Simulation summary

AM05 run on CsCl-type AlFe (remark: other calculations of this phase find no net moment) finished: magnetic moment per formula unit = 0.66 μB
DFT-r2SCAN run on CoPd5Te [P4/mmm] finished: total magnetic moment = 0.00 μB per formula unit